According to r2SCAN+rVV10 with HSE06 band edges, F on S's site in beta-GeS2 (P21/c) (site 4e at 0.22 0.04 0.38, in the growth that favours it most) (remark: further charges may be stable) has a formation energy with Fermi level at valence band top (charge +1) of -0.52 eV, a formation energy with Fermi level at valence band top (charge 0) of 1.43 eV and a formation energy with Fermi level at valence band top (charge -1) of 3.33 eV. According to r2SCAN+rVV10 with HSE06 band edges, I on Te's site in BaCaTe4 (P4/nbm) (in the growth that favours it most) has a formation energy with Fermi level at valence band top (charge +1) of 1.37 eV, a formation energy with Fermi level at valence band top (charge 0) of 1.32 eV and a formation energy with Fermi level at valence band top (charge -1) of 1.64 eV. According to r2SCAN with HSE06 band edges, a La dopant on a Sr site (LaSr) in Sr6ZrO8 (Fm-3m, #225) (in the growth that favours it most) (remark: further charges may be stable) has a formation energy with Fermi level at valence band top (charge +2) of -3.77 eV, a formation energy with Fermi level at valence band top (charge +1) of -4.09 eV and a formation energy with Fermi level at valence band top (charge -1) of 6.17 eV. At the r2SCAN with HSE06 band edges level, a F dopant on a S site (FS) in defect chalcopyrite zinc thiogallate (I-4, #82) (in the growth that favours it most) shows a formation energy with Fermi level at valence band top (charge +1) of -0.68 eV, a formation energy with Fermi level at valence band top (charge 0) of 1.84 eV, a formation energy with Fermi level at valence band top (charge -1) of 4.03 eV, a formation energy with Fermi level at valence band top (charge -2) of 8.00 eV and a formation energy with Fermi level at valence band top (charge -3) of 11.38 eV. According to r2SCAN with HSE06 band edges, an O vacancy (VO) in ordered Mg0.75Zn0.25O (Cmmm, #65) (site 4h at 0.25 0 0.5, in the growth that favours it most) (remark: further charges may be stable) has a formation energy with Fermi level at valence band top (charge +2) of -3.11 eV, a formation energy with Fermi level at valence band top (charge +1) of -0.41 eV and a formation energy with Fermi level at valence band top (charge 0) of 2.75 eV. At the r2SCAN with HSE06 band edges level, a Sb dopant on a Si site (SbSi) in Ir3Si5 (P2_1/c, #14) (site 4e at 0.45 0.22 0.31, in the growth that favours it most) (remark: further charges may be stable) shows a formation energy with Fermi level at valence band top (charge +1) of 0.49 eV. According to r2SCAN with HSE06 band edges, a Mg dopant on an Y site (MgY) in La2YRhO6 (P2_1/c, #14) (in the growth that favours it most) (remark: further charges may be stable) has a formation energy with Fermi level at valence band top (charge -1) of 0.92 eV. At the r2SCAN+rVV10 with HSE06 band edges level, a N vacancy (VN) in C8H14ClGaN6S2 (P-1, #2) (site 2i at 0.2 0.93 0.91, in equilibrium with the phases into which the crystal would decompose) shows a formation energy with Fermi level at valence band top (charge +1) of -0.18 eV, a formation energy with Fermi level at valence band top (charge 0) of 0.46 eV and a formation energy with Fermi level at valence band top (charge -1) of 3.29 eV. According to r2SCAN with HSE06 band edges, a Ga vacancy (VGa) in chalcopyrite silver gallium sulfide (in the growth that favours it most) (remark: further charges may be stable) has a formation energy with Fermi level at valence band top (charge +3) of 1.94 eV, a formation energy with Fermi level at valence band top (charge +2) of 1.58 eV, a formation energy with Fermi level at valence band top (charge +1) of 1.72 eV, a formation energy with Fermi level at valence band top (charge 0) of 2.42 eV, a formation energy with Fermi level at valence band top (charge -2) of 4.43 eV and a formation energy with Fermi level at valence band top (charge -3) of 6.07 eV. At the r2SCAN with HSE06 band edges level, a Cu-on-Zn antisite defect (CuZn) in wurtzite-stannite CZTS (in the growth that favours it most) shows a formation energy with Fermi level at valence band top (charge 0) of 0.67 eV and a formation energy with Fermi level at valence band top (charge -1) of 0.78 eV. According to r2SCAN with HSE06 band edges, a Li vacancy (VLi) in LiBeN (P2_1/c, #14) (in the growth that favours it most) (remark: further charges may be stable) has a formation energy with Fermi level at valence band top (charge 0) of 2.58 eV and a formation energy with Fermi level at valence band top (charge -1) of 3.38 eV. According to r2SCAN+rVV10 with HSE06 band edges, N on Se's site in Mo2SeS3 (P3m1) (in the growth that favours it most) has a formation energy with Fermi level at valence band top (charge 0) of 1.39 eV and a formation energy with Fermi level at valence band top (charge -1) of 1.68 eV. According to r2SCAN with HSE06 band edges, In on Sc's site in ScIn(BO3)2 (R-3) (in the growth that favours it most) (remark: further charges may be stable) has a formation energy with Fermi level at valence band top (charge 0) of 0.07 eV. At the r2SCAN with HSE06 band edges level, Al vacancy in 2H-CuAlO2 (P63/mmc) (in the growth that favours it most) (remark: further charges may be stable) shows a formation energy with Fermi level at valence band top (charge -2) of 6.00 eV and a formation energy with Fermi level at valence band top (charge -3) of 7.33 eV. At the r2SCAN+rVV10 with HSE06 band edges level, a Tl-on-Bi antisite defect (TlBi) in thallium bismuth telluride (TlBiTe2) (R-3m, #166) (in the growth that favours it most) (remark: further charges may be stable) shows a formation energy with Fermi level at valence band top (charge 0) of 0.61 eV, a formation energy with Fermi level at valence band top (charge -1) of 0.67 eV and a formation energy with Fermi level at valence band top (charge -2) of 0.73 eV. At the r2SCAN with HSE06 band edges level, an O vacancy (VO) in Cd2OSe (I-42d, #122) (in the growth that favours it most) (remark: further charges may be stable) shows a formation energy with Fermi level at valence band top (charge +2) of -1.08 eV and a formation energy with Fermi level at valence band top (charge 0) of 0.43 eV. According to r2SCAN with HSE06 band edges, an Al dopant on a Be site (AlBe) in beryllium carbide (Be2C) (Fm-3m, #225) (in the growth that favours it most) has a formation energy with Fermi level at valence band top (charge +1) of 0.62 eV and a formation energy with Fermi level at valence band top (charge 0) of 2.52 eV. At the r2SCAN with HSE06 band edges level, O vacancy in Zn4P6ON12 (I-43m) (in equilibrium with the phases into which the crystal would decompose) (remark: further charges may be stable) shows a formation energy with Fermi level at valence band top (charge +2) of -1.78 eV, a formation energy with Fermi level at valence band top (charge +1) of 0.16 eV and a formation energy with Fermi level at valence band top (charge 0) of 1.67 eV. According to r2SCAN with HSE06 band edges, Se on S's site in Bi3In4S10 (P-1) (site 2i at 0.37 0.52 0.9, in the growth that favours it most) has a formation energy with Fermi level at valence band top (charge +2) of -1.25 eV, a formation energy with Fermi level at valence band top (charge +1) of -0.34 eV and a formation energy with Fermi level at valence band top (charge 0) of -0.01 eV. At the r2SCAN+rVV10 with HSE06 band edges level, F on S's site in Ag2HgSnTe3S (Cm) (in the growth that favours it most) (remark: further charges may be stable) shows a formation energy with Fermi level at valence band top (charge +1) of 0.96 eV and a formation energy with Fermi level at valence band top (charge -1) of 2.04 eV. At the r2SCAN with HSE06 band edges level, a Si-on-Be antisite defect (SiBe) in BeZnSi2As4 (I-4, #82) (in the growth that favours it most) (remark: further charges may be stable) shows a formation energy with Fermi level at valence band top (charge +2) of -0.30 eV, a formation energy with Fermi level at valence band top (charge +1) of 0.82 eV and a formation energy with Fermi level at valence band top (charge 0) of 2.24 eV. According to r2SCAN+rVV10 with HSE06 band edges, a C dopant on an As site (CAs) in wurtzite indium arsenide (P6_3mc, #186) (in the growth that favours it most) has a formation energy with Fermi level at valence band top (charge 0) of 2.81 eV and a formation energy with Fermi level at valence band top (charge -1) of 2.86 eV. At the r2SCAN with HSE06 band edges level, a U self-interstitial (U_i) in δ-uranium trioxide (in equilibrium with the phases into which the crystal would decompose) (remark: further charges may be stable; The perfect crystal gains by a distortion that a defect or a carrier set off in another calculation, so it is probably unstable at 0 K, and these numbers are for the undistorted form) shows a formation energy with Fermi level at valence band top (charge +6) of -8.42 eV, a formation energy with Fermi level at valence band top (charge +5) of -6.87 eV, a formation energy with Fermi level at valence band top (charge +4) of -4.88 eV and a formation energy with Fermi level at valence band top (charge +3) of -3.15 eV. At the r2SCAN+rVV10 with HSE06 band edges level, interstitial Se in As2Se3 (C2/m) (in the growth that favours it most) (remark: further charges may be stable) shows a formation energy with Fermi level at valence band top (charge +2) of 1.35 eV, a formation energy with Fermi level at valence band top (charge +1) of 1.41 eV and a formation energy with Fermi level at valence band top (charge 0) of 1.54 eV. According to r2SCAN+rVV10 with HSE06 band edges, a Mg dopant on an In site (MgIn) in indium(III) selenide (In2Se3) (Cc, #9) (site 4a at 0 0.08 0, in the growth that favours it most) (remark: further charges may be stable) has a formation energy with Fermi level at valence band top (charge -1) of 1.40 eV. At the r2SCAN with HSE06 band edges level, C on O's site in Cd2B2O5 (P-1) (site 2i at 0.27 0.7 0.06, in the growth that favours it most) shows a formation energy with Fermi level at valence band top (charge +2) of 2.07 eV, a formation energy with Fermi level at valence band top (charge +1) of 3.22 eV, a formation energy with Fermi level at valence band top (charge 0) of 5.05 eV, a formation energy with Fermi level at valence band top (charge -1) of 7.74 eV and a formation energy with Fermi level at valence band top (charge -2) of 11.82 eV. According to r2SCAN with HSE06 band edges, a Li interstitial defect (Li_i) in triclinic tungsten trioxide (in the growth that favours it most) has a formation energy with Fermi level at valence band top (charge +1) of -2.65 eV and a formation energy with Fermi level at valence band top (charge 0) of 0.31 eV. According to r2SCAN with HSE06 band edges, a K dopant on a Ba site (KBa) in barium magnesium carbonate (BaMg(CO3)2) (R-3, #148) (in the growth that favours it most) (remark: further charges may be stable) has a formation energy with Fermi level at valence band top (charge 0) of 0.75 eV and a formation energy with Fermi level at valence band top (charge -1) of 2.17 eV. According to r2SCAN with HSE06 band edges, a F dopant on an O site (FO) in β-bismuth niobate (site 2i at 0.46 0.17 0.86, in the growth that favours it most) (remark: further charges may be stable) has a formation energy with Fermi level at valence band top (charge +1) of -2.27 eV and a formation energy with Fermi level at valence band top (charge 0) of 1.04 eV. At the r2SCAN with HSE06 band edges level, a P vacancy (VP) in AlGeP (P3m1, #156) (site 1c at 2/3 1/3 0.41, in the growth that favours it most) shows a formation energy with Fermi level at valence band top (charge +1) of 1.95 eV, a formation energy with Fermi level at valence band top (charge 0) of 2.47 eV and a formation energy with Fermi level at valence band top (charge -1) of 3.17 eV. At the r2SCAN with HSE06 band edges level, a Li dopant on a Sr site (LiSr) in β-strontium imide (in the growth that favours it most) (remark: further charges may be stable) shows a formation energy with Fermi level at valence band top (charge +1) of 1.81 eV and a formation energy with Fermi level at valence band top (charge -1) of 2.54 eV. According to r2SCAN with HSE06 band edges, a N dopant on a S site (NS) in Ga3Al2P3S3 (Pmm2, #25) (site 2h at 0.5 0.34 0.73, in the growth that favours it most) (remark: further charges may be stable) has a formation energy with Fermi level at valence band top (charge 0) of 2.21 eV and a formation energy with Fermi level at valence band top (charge -1) of 3.00 eV.